{"formula": "NaAlP₂S₆", "sg": "Fdd2, no. 43", "xc": "hybrid DFT (HSE06)", "computed band gap [eV]": 3.71}
{"formula": "TiRuGe", "sg": "P-62m, no. 189", "xc": "DFT (r2SCAN)", "elastic constant (C11) [GPa]": 326, "elastic constant (C12) [GPa]": 154, "elastic constant (C13) [GPa]": 150, "elastic constant (C33) [GPa]": 259, "elastic constant (C44) [GPa]": 89.8}
{"formula": "R3c Ag3AsS3(11-20) on Fm-3m PbS(100)", "xc": "r²SCAN+rVV10 with HSE06 band edges", "valence offset (film less substrate) [eV]": -0.450}
{"formula": "GaP", "sg": "F-43m", "case": "H migration by the interstitial mechanism, zinc-blende, charge +1", "xc": "hybrid DFT (HSE06)", "migration barrier (in all three dimensions) [eV]": 0.80}